First-principles data

Compound & Symmetry & Theory & Remark & Energy relative to the C2/m structure [meV/atom] \\
\hline
Ti5Ir & Cmmm & HSE06 & doubtful: it includes the strain energy of another functional's geometry & 21.61 \\